formula  space group  method  result
trigonal AlFeTeO6  No. 163  r²SCAN+U  rms displacement along one axis at 0 K (Fe) 0.039 Å; rms displacement along one axis at 0 K (Al) 0.043 Å; rms displacement along one axis at 0 K (Te) 0.027 Å; rms displacement along one axis at 0 K (O) 0.050 Å
Ba2MgB6O12  R-3  DFT (r2SCAN)  rms displacement along one axis at 0 K (Ba) 0.037 Å; rms displacement along one axis at 0 K (Mg) 0.052 Å; rms displacement along one axis at 0 K (B) 0.055 Å; rms displacement along one axis at 0 K (O) 0.060 Å
K6SnBr8  R-3  r²SCAN+rVV10  rms displacement along one axis at 0 K (K) 0.068 Å; rms displacement along one axis at 0 K (Sn) 0.046 Å; rms displacement along one axis at 0 K (Br) 0.057 Å
monoclinic Ti2CaSrGe2O10  No. 4  DFT (r2SCAN)  rms displacement along one axis at 0 K (Sr) 0.042 Å; rms displacement along one axis at 0 K (Ca) 0.051 Å; rms displacement along one axis at 0 K (Ti) 0.039 Å; rms displacement along one axis at 0 K (Ge) 0.034 Å; rms displacement along one axis at 0 K (O) 0.057 Å
trigonal potassium magnesium iridium chloride (KMgIrCl6)  No. 163  r²SCAN+rVV10  rms displacement along one axis at 0 K (K) 0.066 Å; rms displacement along one axis at 0 K (Mg) 0.061 Å; rms displacement along one axis at 0 K (Ir) 0.035 Å; rms displacement along one axis at 0 K (Cl) 0.061 Å
rhombohedral AlSiP  No. 160  DFT (r2SCAN)  rms displacement along one axis at 0 K (Al) 0.051 Å; rms displacement along one axis at 0 K (Si) 0.049 Å; rms displacement along one axis at 0 K (P) 0.048 Å
monoclinic calcium platinum scandium oxide (Ca2PtScO6)  No. 14  DFT (r2SCAN)  rms displacement along one axis at 0 K (Ca) 0.049 Å; rms displacement along one axis at 0 K (Pt) 0.025 Å; rms displacement along one axis at 0 K (Sc) 0.040 Å; rms displacement along one axis at 0 K (O) 0.057 Å
monoclinic yttrium disilicide  No. 12  DFT (r2SCAN)  rms displacement along one axis at 0 K (Y) 0.037 Å; rms displacement along one axis at 0 K (Si) 0.050 Å
tetragonal manganese tantalum molybdenum oxide (MnTaMoO6)  No. 102  r²SCAN+U  rms displacement along one axis at 0 K (Mn) 0.043 Å; rms displacement along one axis at 0 K (Ta) 0.030 Å; rms displacement along one axis at 0 K (Mo) 0.032 Å; rms displacement along one axis at 0 K (O) 0.055 Å
orthorhombic lanthanum iridium boride (LaIr2B2)  No. 70  DFT (r2SCAN)  rms displacement along one axis at 0 K (La) 0.037 Å; rms displacement along one axis at 0 K (Ir) 0.027 Å; rms displacement along one axis at 0 K (B) 0.060 Å
Sr2PdH4  Pnma  DFT (r2SCAN)  rms displacement along one axis at 0 K (Sr) 0.044 Å; rms displacement along one axis at 0 K (Pd) 0.042 Å; rms displacement along one axis at 0 K (H) 0.166 Å
hexagonal barium rhodium zirconium oxide (Ba3Rh2ZrO9)  No. 194  DFT (r2SCAN)  rms displacement along one axis at 0 K (Ba) 0.037 Å; rms displacement along one axis at 0 K (Rh) 0.029 Å; rms displacement along one axis at 0 K (Zr) 0.032 Å; rms displacement along one axis at 0 K (O) 0.059 Å
Ba3ThSe7  Imm2  r²SCAN+rVV10  rms displacement along one axis at 0 K (Ba) 0.041 Å; rms displacement along one axis at 0 K (Th) 0.030 Å; rms displacement along one axis at 0 K (Se) 0.046 Å
monoclinic Dy2Na2B2TeO10  No. 14  DFT (r2SCAN)  rms displacement along one axis at 0 K (Na) 0.070 Å; rms displacement along one axis at 0 K (Dy) 0.030 Å; rms displacement along one axis at 0 K (B) 0.052 Å; rms displacement along one axis at 0 K (Te) 0.029 Å; rms displacement along one axis at 0 K (O) 0.056 Å
monoclinic VScSbO6  No. 15  r²SCAN+U  rms displacement along one axis at 0 K (Sc) 0.043 Å; rms displacement along one axis at 0 K (V) 0.038 Å; rms displacement along one axis at 0 K (Sb) 0.030 Å; rms displacement along one axis at 0 K (O) 0.053 Å
orthorhombic Ba4TeS3  No. 65  r²SCAN+rVV10  rms displacement along one axis at 0 K (Ba) 0.041 Å; rms displacement along one axis at 0 K (Te) 0.040 Å; rms displacement along one axis at 0 K (S) 0.059 Å